r2SCAN+rVV10 gives Fr2Cd2S3 [C2/m] an average QTAIM charge of Fr of 0.80 e, an average QTAIM charge of Cd of 0.87 e and an average QTAIM charge of S of -1.12 e. r²SCAN gives FePt4Au [P4/mmm] a Drude plasma energy ħΩ_p of 6.79 eV, a Fermi velocity vF (rms) of 6.78 ×10⁵ m/s, a ρ0 × λ of 7.83 ×10⁻¹⁶ Ω m², a minimum plasma frequency of 4.61 eV, a maximum plasma frequency of 7.65 eV and an electrical resistivity times electron mean free path (ρ·λ) for transport along the best axis of 6.03 ×10⁻¹⁶ Ω m². r2SCAN+rVV10 predicts that AsOF [P21/c] has a mh* along b of 1.2 m₀, a hole effective mass at 9° from the normal to the ab plane of 1.9 m₀ and an effective mass of holes at 9° to the a-axis of 6.2 m₀. r²SCAN gives Ba2MgZn3 [Cmcm] a wavelength at the reflectance minimum of 440 nm and a minimum reflectance of the dip of 52 %. r2SCAN+rVV10 predicts that a (010) slab of aluminum trichloride [C2/m] (top layer half a layer of Cl, then Al) has a height of occupied surface states above the valence-band maximum (VBM) of 0.73 eV and a mean in-plane tensile surface stress of -0.4 N/m. r²SCAN predicts that Mg3AgZn8 [P3m1] has an ε2^inter(3 eV) of 12 and an ε2^inter(5 eV) of 2.4. r2SCAN+rVV10, Reuss's bound at 300 K gives cubic Laves phase lanthanum dialuminide a Reuss bulk modulus at 300 K from dispersion-corrected r2SCAN of 68.8 GPa. In the lab, it shows a bulk modulus of 69 GPa. r2SCAN+rVV10 gives KTlB2Br8 [R-3] an electric field gradient Vzz at K of -0.185 ×10²¹ V/m², an asymmetry parameter η of the K EFG tensor of 0.00, a K quadrupolar coupling magnitude of 0.270 MHz, a highest NQR transition frequency for K of 0.135 MHz, an electric field gradient Vzz at Tl of -5.78 ×10²¹ V/m² and an asymmetry parameter η of the Tl EFG tensor of 0.00. r²SCAN predicts that Sr2Cu3Si5 [Ibam] has an average QTAIM charge of Sr of 1.35 e, an average QTAIM charge of Cu of -0.36 e and an average QTAIM charge of Si of -0.32 e. r²SCAN gives SrAu10Bi [Pmmm] a Re(ε) at 633 nm of -8.8 and an absorptive part ε2 of the complex permittivity for 633 nm light of 15. r²SCAN gives CaMgAg4 [F-43m] an electrical resistivity due to phonon scattering at 300 K in the direction of highest conductivity, calculated with r²SCAN of 11.84 μΩ-cm, a ratio of the largest to the smallest principal resistivity calculated with r2SCAN of 1.00, a ρph(77 K) from Ziman's formula with r2SCAN of 2.39 μΩ-cm, a temperature coefficient of the phonon-limited resistivity at 300 K in r2SCAN of 0.347 % per K, an electron transport lifetime τtr at 300 K (Drude model, r2SCAN) of 11.7 fs and a r2SCAN plasma frequency of 5.94 eV. r²SCAN predicts that Cs4IrO5 [I4] has a volume of 23.2 Å³/atom. r2SCAN+rVV10 predicts that La4SbTeSe2 [Imma] has a N(EF) of 0.50 per eV per atom. r²SCAN gives rock-salt YP [Fm-3m] a pressure coefficient dω/dp of the highest optical phonon of 5.8 cm-1/GPa, a mode Grüneisen parameter γ(ω_max) of 2.21, a lowest Grüneisen parameter among modes from 50 cm-1 upward of 2.21 and a bulk modulus of 90 GPa. r2SCAN+rVV10 gives the fcc Ag(100)/zinc-blende ZnTe(100) interface (remark: this method failed a lab check: work of separation) an interface separation energy of 0.91 J/m^2. r2SCAN+U predicts that USiO4 [I41/amd] has a largest atom-resolved magnetic moment of 1.69 μB, a magnetisation μ0M of 0.00 T and a ferromagnetic stabilization energy relative to the lowest competing magnetic order of -6 meV per magnetic atom. r²SCAN predicts that Hf8Zr7TaO32 [P1] has a calculated bandgap energy of 0.39 eV. HSE gives hafnium dioxide [Pmn2_1] a longest Hf bond length in the first coordination shell of 2.283 Å. HSE predicts that SrMnOS [Cmc2_1] has a calculated bandgap energy of 3.65 eV. r²SCAN predicts that Ag7Zn2Sn2 [Cm] has a ΔHf of 0.06 eV per atom. r²SCAN gives the ZrGa2–AlGaAs2(001) interface an interfacial energy of 0.55 J/m^2. HSE06+SOC predicts that p-type carriers in Al4SiO8 [C2/m] (remark: The holes are so heavy that they may hop rather than move in bands, which the calculation assumes) has a largest ratio of power factor to scattering time at 300 K of 8.0 ×10¹⁰ W/(m K² s), a largest ratio of power factor to scattering time at 600 K of 13 ×10¹⁰ W/(m K² s) and a largest ratio of power factor to scattering time at 900 K of 16 ×10¹⁰ W/(m K² s). r²SCAN gives Sr2Ta2O5N [P4/mmm] a hyperbolic bandwidth of 0.15 eV and an average imaginary part of the interband relative permittivity (800–2500 nm) of 0.16. r2SCAN+rVV10 gives C6H4BrClO [P2_1/c] an energy above the hull (EAH) of 246 meV atom⁻¹, a cohesive energy per atom of 4.88 eV per atom and a mass density of 2.10 g cm⁻³.